Crystal, Space group, Case, Method, Remark, Result, lab value
Ga₆RuLa₂, #225, -, r2SCAN meta-GGA, -, per-atom electron population of the occupied Ga(4s) states 1.1; occupied Ga 4s band centre relative to EF -6.12 eV; per-atom electron population of the occupied Ga(4p) states 1.9; occupied Ga 4p band centre relative to EF -2.91 eV, -
BaAu6Sb2, P4/mmm, -, r2SCAN meta-GGA, -, L* (CIELAB colour) 78; CIELAB red-green coordinate a* 1; yellowness (b*) -3; chroma (C*ab) 3, -
Cr₂O, #164, -, r²SCAN+SOC, not the ground state; doubtful, average DOS within approximately ±0.2 eV of the Fermi level 1.253 states/eV per atom, -
C18H24F12N8NiP2, P-1, -, r²SCAN+rVV10, -, volume 9 Å³ per atom, -
In₂CdGeAs₄, #121, "H interstitial (Hᵢ), growth conditions giving the lowest defect formation energy", r²SCAN+rVV10 with HSE06 band edges, -, ΔEf(q = +1) with the Fermi energy at the VBM 1.04 eV; ΔEf(q = 0) with the Fermi energy at the VBM 1.50 eV; ΔEf(q = -1) with the Fermi energy at the VBM 2.55 eV, -
Bi2Se2S, R3m, -, r²SCAN with spin–orbit coupling, -, spin-orbit-induced spin splitting in the valence band 41 meV; coefficient α of the SOC-induced valence-band spin splitting 0.97 eV Å; spin-orbit-induced spin splitting in the conduction band 52 meV; spin-splitting parameter α of the conduction band 1.4 eV Å, -
Zn (0001) (P6₃/mmc)/Zr (0001) (P6₃/mmc) junction, -, -, r²SCAN+rVV10, -, separation work 2.96 J m-2; minimum atom–atom distance between film and substrate 2.67 angstrom; contact potential Vc -0.05 eV, -
AlCuNiZr, #186, -, r2SCAN meta-GGA, -, μ0M 0.034 T; electron spin polarisation at εF 13 %, -
Pb₃SnGeSi, #8, -, r2SCAN meta-GGA, -, E_f 0.2 eV/atom, -
RhMnSi, #62, -, r2SCAN meta-GGA, -, minimum rhodium–silicon bond distance d_min 2.35 angstrom; minimum manganese–silicon bond distance d_min 2.65 angstrom, -
rock salt MgS, #225, Te atom occupying a S lattice site (Te_S), "r²SCAN, against HSE06's band edges", -, "donor level below the CBM 3.04 eV; min(ET − EV, EC − ET) for the deepest defect level 0.77 eV", -
Nb₃SbP₆O₂₄, #146, -, r2SCAN meta-GGA, -, Raman shift of the strongest line 1234 cm^-1; Raman peak area percent (strongest line) 47; Raman efficiency dS/dΩ of the most intense line 1500 ×10⁻⁹ per cm per sr; total Raman efficiency S_tot 3200 ×10⁻⁹ per cm per sr; ⟨ε∞⟩ 3.53, -
CuV₇K₄As₈, #5, "double counting: fixed, bands: pbesol, kelvin: 600", PBEsol+DMFT at 600 K with a fixed double counting, -, magnetic-ion PDOS normalized to the total DOS at the poorer DMFT gap edge (0 when the gap is absent or determined by a wide band) 0.00 %, -
PdAs₂F₁₂, #2, -, r²SCAN+rVV10, -, energy above hull (E_hull) 0.0 meV per atom; cohesive energy per atom 3.55 eV/atom; volumetric mass density 4.38 g/cm3, -
P-3m1 ZrTe2(0001) on F-43m LiZnP(110), -, -, r²SCAN+rVV10, -, minimum atom–atom distance between film and substrate 2.91 angstrom; interfacial dipole 0.71 eV, -
InGe₃P, #44, -, "Meep, on r²SCAN with the gap of HSE06", -, wire-grid polarizer extinction ratio at 365 nm 32.9 dB; wire-grid transmittance T at λ = 365 nm 62 %, -
Hf2Al6Ge, C2/m, -, r2SCAN meta-GGA, -, average Bader volume per Hf atom 16.2 Å³; average Bader volume per Al atom 16.9 Å³; average Bader volume per Ge atom 21.1 Å³, -
AgAlCl4, I-4, -, SG4, -, CBM effective mass 0.53 m₀, -
GaCoRuTi, #216, -, r2SCAN meta-GGA, without LO-TO splitting, maximum zone-center phonon frequency (no LO-TO splitting) 265 cm^-1, -
Sr2Sn, Pnma, -, r2SCAN meta-GGA, -, energy above hull (E_hull) 0.0 meV per atom; cohesive energy per atom 3.04 eV/atom; volumetric mass density 4.25 g/cm3; heat of formation with spin-orbit effects included -0.755 eV/atom, "density = 4.29 g/cm³ (NiSiTi type, X-ray diffraction)"
TaRh2, Cmcm, -, r²SCAN+SOC, -, volume 15 Å³ per atom, -
Nd₃LaO₆, #148, -, HSE06 hybrid DFT, 4f levels left out, calculated minimum direct band gap 5.01 eV, -
glassy 57.8SiO₂-10.8B₂O₃-21.7ZnO-9.6K₂O (mol%), -, -, r²SCAN+rVV10, a learned potential made the glass; the cells have voids, longitudinal acoustic (LA) sound velocity vLA 4.33 km s⁻¹; transverse speed of sound 2.50 km s⁻¹, -
SnTiO₃, #11, "vacant O site (Va_O), on the 2e position, fractional coordinates 0.81, 0.25, 0.33", DD-RSH-CAM, -, charge-state transition level (2+/+) referenced to the VBM 1.43 eV; charge-state transition level (2+/+) under the CBM 2.28 eV, -